Calculated properties

AgScSe2 in Cm
functional: r2SCAN meta-GGA
hull distance: 52 meV atom⁻¹
cohesion energy: 4.22 eV per atom
density: 5.87 g/cm3
experiment: AgScSe2 (orthorhombic, AgErSe2 type, P212121): density = 5.33 g/cm³ (X-ray density)

K3IrCl6 in P21/c
functional: r2SCAN+rVV10
hull distance: 0.0 meV atom⁻¹
cohesion energy: 3.54 eV per atom
density: 3.37 g/cm3
ΔHf (incl. SOC): -1.722 eV per atom
experiment: K3IrCl6 (phase not stated): formation enthalpy = -374 kcal/mol (single crystal)